According to derived from HSE06 and from an estimate of the branch point (r2SCAN), GeSi$_{7}$ [No. 160] has a shifted height of the branch point above the conduction-band bottom of -1.032 eV.